According to r2SCAN meta-GGA, Tl<sub>4</sub>CaCdO<sub>8</sub> [R3m, rhombohedral] has a number of electrons in occupied 2p states per O atom of 5.0 and an oxygen 2p band centre (filled states only, Fermi level at zero) of -1.87 eV.
According to DFT (PBEsol), TaWRu4Pt2 [C2/m] has a bulk resistivity at room temperature of 17.0 uOhm cm.
At the PBEsol+DMFT at 600 K with a fixed double counting level, Sr<sub>3</sub>Ti<sub>2</sub>VN<sub>6</sub> [P4/nmm, tetragonal] (double counting: fixed, bands: pbesol, kelvin: 600) shows a magnetic-ion share of the DMFT DOS at the gap edge where that share is smaller (0 if gapless or if a wide band sets the gap) of 0.00 %.
At the the Bethe-Salpeter equation (on r2SCAN's bands) level, SnSiF<sub>6</sub> [R-3m, rhombohedral] shows a S<sub>1</sub> exciton binding energy (BSE) of 1.176 eV, an E(first bright exciton) − E(S<sub>1</sub>) of 0.000 meV, a splitting between the lowest singlet and the first non-dark singlet of 0.000 meV, a total oscillator strength of the first bright excitonic transition of 14.78 per nm³, a polarization-maximized oscillator strength of the lowest bright excitonic transition of 22.2 per nm³ and an exciton singlet–triplet splitting of 1587.5 meV.
At the HSE06 hybrid DFT level, (H<sub>3</sub>O)HgF<sub>3</sub> [R-3, rhombohedral] shows a calculated energy band gap of 4.31 eV.
According to r2SCAN+rVV10 with HSE06 band edges, the Re<sub>Ge</sub> defect in alpha-germanium telluride [R3m, rhombohedral] has a transition level ε(+/2+) measured from the VBM of 0.21 eV, a transition level ε(+/2+) measured down from the CBM of 0.51 eV, a transition level ε(0/+) measured from the VBM of 0.29 eV, a transition level ε(0/+) measured down from the CBM of 0.44 eV, a transition level ε(−/0) measured from the VBM of 0.47 eV and a transition level ε(−/0) measured down from the CBM of 0.26 eV.
At the r2SCAN+D3(BJ) level, a 2D slab of TiSn<sub>4</sub>S<sub>8</sub>Se<sub>2</sub> [C2/m, monoclinic] (1-layer) shows a cleaving energy of 0.29 J/m^2.
At the PET-OMat-S (machine-learned potential) level, Sr<sub>4</sub>Ca<sub>2</sub>SnGeS<sub>8</sub> [C2/m, monoclinic] shows a bulk modulus B of 53 GPa.
According to DFT (PBEsol), MoMnGe [Pnma] has a net spin moment of 0.00 μ_B/atom.
According to r2SCAN+rVV10, Li2PtBr6 [P-31m] has an average partial charge on lithium by Bader partitioning of 0.90 e, an average partial charge on platinum by Bader partitioning of 0.67 e and an average partial charge on bromine by Bader partitioning of -0.41 e.
At the PET-MAD-S 1.6 (machine-learned potential) level, La<sub>3</sub>LuN<sub>2</sub>Se<sub>2</sub>F<sub>2</sub> [Cm, monoclinic] shows an atomic volume of 21.3 Å³/atom.
According to r2SCAN+D3(BJ), SbGa3Se6 [P21/m] has a calculated energy band gap of 1.01 eV.